r2SCAN with HSE06 band edges run on schafarzikite-type ZnSb2O4, zinc monovacancy (V_Zn) finished: double acceptor level (1-/2-) above Ev = 1.17 eV, double acceptor level (1-/2-) below Ec = 2.45 eV